DFT results

Q: What does r²SCAN+rVV10 give for Rb2Cd5As4 (Cmcm)?
A: The electron density of states mass is 0.033 m_e, the effective density of conduction states at 300 K is 1.5e+17 per cm³, the distance to the next conduction band is 1.26 eV, the hole mass is 0.43 m_e, the hole density of states mass is 1.0 m_e and the effective density of valence states at 300 K is 2.7e+19 per cm³.

Task: estimate the r²SCAN+rVV10 result for Na2ReCl6 (R-3).
Answer: electron density of states mass 7.0 m_e, effective density of conduction states at 300 K 4.7e+20 per cm³, distance to the next conduction band of its spin 0.02 eV, hole mass 3.2 m_e, hole density of states mass 3.5 m_e and effective density of valence states at 300 K 1.6e+20 per cm³

Task: estimate the r²SCAN+U result for Rb8Co3O8 (C2/m).
Answer: electron density of states mass 11 m_e, effective density of conduction states at 300 K 8.9e+20 per cm³, distance to the next conduction band of its spin 0.23 eV, distance to the conduction bottom of the other spin 0.35 eV, hole mass 22 m_e and hole density of states mass 16 m_e

Q: What does r²SCAN+U give for Mg6CoVO8 (P4/mmm)?
A: The electron density of states mass is 12 m_e, the effective density of conduction states at 300 K is 1e+21 per cm³, the distance to the next conduction band of its spin is 0.79 eV, the hole mass is 4.0 m_e, the hole density of states mass is 5.5 m_e and the effective density of valence states at 300 K is 3.3e+20 per cm³.

Task: estimate the r²SCAN+U result for K2LiMnO4 (C2/m, monoclinic).
Answer: electron density of states mass 7.2 m_e, effective density of conduction states at 300 K 4.9e+20 per cm³, distance to the next conduction band of its spin 0.00 eV, distance to the conduction bottom of the other spin 0.73 eV, hole mass 5.3 m_e and hole density of states mass 3.5 m_e

Q: What does r²SCAN give for KCu4AsS4 (P21, monoclinic)?
A: The electron density of states mass is 1.5 m_e, the effective density of conduction states at 300 K is 4.8e+19 per cm³, the distance to the next conduction band is 0.24 eV, the hole mass is 2.0 m_e, the hole density of states mass is 2.8 m_e and the effective density of valence states at 300 K is 1.2e+20 per cm³.

Task: estimate the r²SCAN result for Ru4O3F9 (P1, triclinic).
Answer: electron density of states mass 3.9 m_e, effective density of conduction states at 300 K 1.9e+20 per cm³, distance to the next conduction band of its spin 0.06 eV, hole mass 21 m_e, hole density of states mass 11 m_e and effective density of valence states at 300 K 8.9e+20 per cm³

Task: estimate the r²SCAN+U result for ZnVP2O7 (P-1, triclinic).
Answer: electron density of states mass 0.33 m_e, effective density of conduction states at 300 K 4.8e+18 per cm³, distance to the next conduction band of its spin 1.53 eV, distance to the conduction bottom of the other spin 0.10 eV, hole mass 29 m_e and hole density of states mass 14 m_e

Task: estimate the r²SCAN+rVV10 result for Rb5PaSe5 (C2/m, monoclinic).
Answer: electron density of states mass 28 m_e, effective density of conduction states at 300 K 3.7e+21 per cm³, distance to the next conduction band 0.05 eV, hole mass 5.5 m_e, hole density of states mass 13 m_e and effective density of valence states at 300 K 1.1e+21 per cm³

Task: estimate the r²SCAN+rVV10 result for Sr2AgP (R-3m, rhombohedral).
Answer: electron density of states mass 0.68 m_e, effective density of conduction states at 300 K 1.4e+19 per cm³, distance to the next conduction band 1.14 eV, hole mass 5.2 m_e, hole density of states mass 15 m_e and effective density of valence states at 300 K 1.4e+21 per cm³

Task: estimate the r²SCAN+rVV10 result for K3Ce2AcS6 (C2/m, monoclinic).
Answer: electron density of states mass 7.8 m_e, effective density of conduction states at 300 K 5.5e+20 per cm³, distance to the next conduction band of its spin 0.00 eV, hole density of states mass 31 m_e, effective density of valence states at 300 K 4.3e+21 per cm³ and distance to the next valence band of its spin 2.05 eV

Q: What does r²SCAN+U give for Mn6O5F7 (P1, triclinic)?
A: The electron density of states mass is 5.8 m_e, the effective density of conduction states at 300 K is 3.5e+20 per cm³, the distance to the next conduction band of its spin is 0.08 eV, the hole mass is 3.6 m_e, the hole density of states mass is 3.3 m_e and the effective density of valence states at 300 K is 1.5e+20 per cm³.